Simulation summary

trigonal RbMgAsCl6 (P312) by PBEsol → average volume per atom 29.4 Å³ per atom
monoclinic TiWO4 (C2/m) by CHGNet 0.3.0 (machine-learned potential) → G_H 26.31 GPa, E_Hill 73.77 GPa, Voigt-Reuss-Hill Poisson ratio ν_VRH 0.402, polycrystalline P-wave velocity 5.142 km s⁻¹, polycrystalline transverse sound velocity 2.083 km s⁻¹, Debye temperature Θ_D from the average sound velocity 295.0 K
tetragonal Ir2AgZn9 (P4/mmm) by r2SCAN → DOS at the Fermi level (SOC included) 0.27 per eV per atom
alpha-lead orthovanadate (C2) by r2SCAN → DOS effective mass m_d* of the conduction band 3.6 m_0, electron effective density of states (Nc) at room temperature 1.7e+20 cm⁻³, gap to the next-higher conduction band 0.10 eV, hole effective mass 1.5 m_0, density of states effective mass of holes 1.5 m_0, valence-band effective DOS at room temperature 4.6e+19 cm⁻³